First-principles data

With r²SCAN+rVV10, we obtain for hexagonal praseodymium bromide (PrBr3) (P6_3/m) (at 300 K) a lattice thermal conductivity of 1.9 W/(m K), an isotopically pure lattice thermal conductivity of 1.9 W/(m K), a lattice thermal conductivity in 100 nm grains of 1.5 W/(m K), a lattice thermal diffusivity of 1.4 mm²/s, an isochoric heat capacity of 1.33 MJ/(m³ K) and a heat capacity weighted anharmonic linewidth percent of frequency of 2.1.